Simulation summary

- calcite-type ScBO₃ (space group R3̄c), temperature: 300, carriers: electrons, doping: 19: r2SCAN meta-GGA mobility of electrons at 300 K by AMSET along the second-best axis 14 cm²/(V s), share of polar phonons in the pure crystal's scattering of electrons at 300 K 95 %, rate at which polar phonons scatter electrons in the pure crystal at 300 K 74.8 per ps, mobility with 10¹⁹ electrons per cm³ at 300 K by AMSET 14 cm²/(V s), conductivity with 10¹⁹ electrons per cm³ at 300 K by AMSET 23 S/cm, peak power factor with electrons at 300 K by AMSET along the best axis 17.8 μW/(cm K²)